DFT results

Formula, Symmetry, System, Method, Result
orthorhombic InGaAlSb3, "C2221, No. 20", -, r²SCAN, electron effective mass 0.05 m_e
gamma-Ni2SiO4, -, -, PET-OMat-S (machine-learned potential), lowest zone-centre optic mode frequency (negative when imaginary) 156.7 1/cm
monoclinic Ge10SiC, "Cm, No. 8", P = 1 GPa, r²SCAN, mean atomic volume 20.3 Å³ per atom
G-phase Mg6Ni16Ge7, -, -, r²SCAN, formation energy per atom -0.36 eV atom⁻¹